compound  symmetry  case  theory  remark  result
BaCaGaGeN  P21/m  -  DFT-r2SCAN  -  nearest-neighbour bond length d(Ga–N) 1.89 Å; nearest-neighbour bond length d(Ga–Ge) 2.46 Å; nearest-neighbour bond length d(Ca–N) 2.57 Å; nearest-neighbour bond length d(Ba–N) 2.63 Å
KAgSe  P4/nmm  holes  HSE06 + spin-orbit coupling  -  thermoelectric power (TEP) at 900 K with doping of 1e+18 per cubic centimetre 697 μV K⁻¹; thermoelectric power (TEP) at 900 K with doping of 1e+19 per cubic centimetre 500 μV K⁻¹; thermoelectric power (TEP) at 900 K with doping of 1e+20 per cubic centimetre 306 μV K⁻¹; thermoelectric power (TEP) at 900 K with doping of 1e+21 per cubic centimetre 135 μV K⁻¹
GaWMoO6  Pc  -  r²SCAN+U  -  magnetization M 0.00 Bohr magnetons per atom
MgBeO2  Pna21  N atom occupying an O lattice site (NO), 4a site (0.11, 0.15, 0.43), most favorable growth conditions for the defect  r²SCAN with HSE06 band edges  -  charge-state 0 formation energy (EF at the VB maximum) 2.08 eV; charge-state -1 formation energy (EF at the VB maximum) 4.93 eV
AgCu2SbS4  I-42m  -  DFT-r2SCAN  -  nearest-neighbour bond length d(Cu–S) 2.30 Å; nearest-neighbour bond length d(Sb–S) 2.41 Å; nearest-neighbour bond length d(Ag–S) 2.54 Å
wurtz-kesterite Li2ZnSnS4  -  CB electrons  r²SCAN + spin-orbit coupling  -  thermoelectric power (TEP) at room temperature with doping of 1e+18 per cubic centimetre -392 μV K⁻¹; thermoelectric power (TEP) at room temperature with doping of 1e+19 per cubic centimetre -203 μV K⁻¹; thermoelectric power (TEP) at room temperature with doping of 1e+20 per cubic centimetre -78 μV K⁻¹; thermoelectric power (TEP) at room temperature with doping of 1e+21 per cubic centimetre -60 μV K⁻¹
a-O66.67Hf33.33  -  Hf vacancy defect (VHf), avg. over sites  DFT-HSE06  this method failed its lab check; a learned potential made the glass  effective correlation energy U_eff at q = -3 -0.76 eV
Ba8Fe3GaS16  Pm  -  r²SCAN+rVV10  -  ρ 4.28 g/cm³; E_compound − E_competing phases 46 meV/atom; energy of cohesion 4.68 eV per atom; DOS at EF 0.16 per eV per atom